Simulation summary

According to r2SCAN, H4 Pd1 Sr2 (I4/mmm) has a volume of the conventional unit cell of 209.8 Å³ and a number of formula units Z of 2.

At the PBEsol level, Pt1 Si1 (Pm-3m) shows a cell volume of 28.24 Å³, a number of formula units Z of 1 and a volume per atom of 14.12 Å³.

At the MACE-MPA-0 (machine-learned potential) level, La2CuP2Se (P-6m2) shows a cell volume V of 185.1 Å³ and a number of formula units Z of 1.

According to r²SCAN+U+rVV10, F7 Ta1 Ti1 (C222_1) has a unit cell volume (Z = 4) of 484.2 Å³.